monoclinic Ba2Pu3O8 [C2/m, monoclinic]
functional: r²SCAN
total spin moment: 12.00 μB per formula unit

tetragonal TaMnNi2 [I4/mmm, tetragonal]
functional: GGA-PBEsol
total spin moment: 2.24 μB per formula unit

orthorhombic Ba2Fe3AgO6 [Fmmm, orthorhombic]
functional: PBE+U
total spin moment: 0.00 μB per formula unit

rhombohedral Ti3Te4 [R-3m, rhombohedral]
functional: HSE
remark: other calculations of this phase find no net moment
total spin moment: 4.00 μB per formula unit

orthorhombic RbGaSnTe4 [Ama2, orthorhombic]
functional: r2SCAN+rVV10
total spin moment: 0.00 μB per formula unit

YScTe3Se [P-1]
functional: r²SCAN
total spin moment: 0.00 μB per formula unit

cubic Pb2MnTeO6 [Fm-3m, cubic]
functional: r²SCAN
remark: not the ground state
total spin moment: 5.0 μB per formula unit

hexagonal CrRu3 [P63/mmc, hexagonal]
functional: r²SCAN
total spin moment: 0.8 μB per formula unit